First-principles data

According to DFT-r2SCAN, Cs$_2$HgOsF$_6$ in C2/m has a magnetic polarization J of 0.10 T.
According to DFT-HSE06, normal spinel zinc ferrite has a theoretical lowest direct bandgap of 2.93 eV and a volumetric mass density of 5.32 g cm⁻³. As measured, it has a smallest direct gap of 2.3 eV (spinel, optical) and a density of 5.21 g/cm³ (franklinite).
At the DFT-r2SCAN level, Mg$_2$RhAg in P4/mmm shows a ρλ figure of merit along the worst transport axis of 29.3 ×10⁻¹⁶ Ω m².
According to DFT-r2SCAN, La4PtN2 in Cmcm has a lanthanum 5d density of states at the Fermi energy per eV per lanthanum atom of 0.82, a lanthanum 4f density of states at the Fermi energy per eV per lanthanum atom of 0.083, a platinum 5d density of states at the Fermi energy per eV per platinum atom of 0.15 and a nitrogen 2p density of states at the Fermi energy per eV per nitrogen atom of 0.13.
At the r2SCAN with HSE06 band edges level, a Rh$_\text{Zr}$ center in NaRhZrO$_4$ in Imma (remark: further charges may be stable; Its formation energy is below zero at every Fermi level, so either the crystal takes up this defect in bulk, or a competing phase that would limit it isn't listed) shows a full width at half maximum of the emission band at room temperature for electron capture at charge 0 of 0.41 eV.
According to DFT-r2SCAN, hcp Y in P63/mmc has a vibrational Helmholtz energy A$_{vib}$ at 50 K of 20 meV per atom, a vibrational Helmholtz energy A$_{vib}$ at 100 K of 14 meV per atom, a vibrational Helmholtz energy A$_{vib}$ at 200 K of -13 meV per atom, a vibrational Helmholtz energy A$_{vib}$ at 298 K of -51 meV per atom, a vibrational Helmholtz energy A$_{vib}$ at 600 K of -213 meV per atom and a vibrational Helmholtz energy A$_{vib}$ at 1000 K of -487 meV per atom.
According to r2SCAN+rVV10, Rb$_3$MnS$_3$ in P2$_1$/c has a number of electrons in occupied 4p states per Rb atom of 6.0, a barycentre of the filled part of the Rb 4p band referenced to the valence band edge E$_v$ of -10.96 eV, a number of electrons in occupied 3d states per Mn atom of 5.4, a barycentre of the filled part of the Mn 3d band referenced to the valence band edge E$_v$ of -2.60 eV, a number of electrons in occupied 3p states per S atom of 5.1 and a barycentre of the filled part of the S 3p band referenced to the valence band edge E$_v$ of -1.93 eV.
According to DFT-HSE06, Mg$_2$MnSe$_3$ in Imm2 has a theoretical band-gap energy of 3.39 eV.